DFT results

With r²SCAN+U+rVV10, we obtain for KLiCrCl6 (C2) a hole mass (along b) of 3.4 m_e, a hole mass (at 8° from a) of 8.0 m_e and a hole mass (at 8° from the normal to the ab plane) of 32 m_e.

With HSE06, we obtain for SrLaAsS (R3m, rhombohedral) a calculated band gap of 1.26 eV.

Calculations on CsCl-type LaIn with HSEsol yield a density of states within about 0.2 eV of the Fermi level of 0.348 states/eV per atom and a mean Fermi velocity of 4.484 10⁵ m/s.

With r²SCAN+rVV10, we obtain for ordered InAs₀.₈₇₅P₀.₁₂₅ (F4̄3m, cubic) an elastic constant (C11) of 86.3 GPa, an elastic constant (C12) of 48.9 GPa and an elastic constant (C44) of 39.3 GPa.

Calculations on H on O's site in amorphous LaAlO3 (mean over sites, Fermi level at the valence band's top, against H2 molecules and O2 molecules) with HSE06 (remark: this method failed its lab check; a learned potential made the glass; the carrier often lies away from the defect) yield a formation energy (charge 0) of 5.87 eV and a formation energy (charge -1) of 10.34 eV.

Calculations on n-type conduction in BiTeSe (C2/m, monoclinic) with HSE06 with spin–orbit coupling yield a Seebeck coefficient at 900 K (doping 1e+18 per cm³) of 55 μV/K, a Seebeck coefficient at 900 K (doping 1e+19 per cm³) of -98 μV/K, a Seebeck coefficient at 900 K (doping 1e+20 per cm³) of -241 μV/K and a Seebeck coefficient at 900 K (doping 1e+21 per cm³) of -137 μV/K.

Calculations on CoNiSb₄ (P2/m, monoclinic) with r²SCAN yield a states at the Fermi level of 0.26 per eV per atom.

Calculations on Fr₂KAmCl₆ (Fm3̄m, cubic) with r²SCAN+rVV10 yield an effective density of valence states at 300 K of 1e+21 per cm³, a distance to the next valence band of its spin of 0.00 eV and a distance to the valence top of the other spin of 1.80 eV.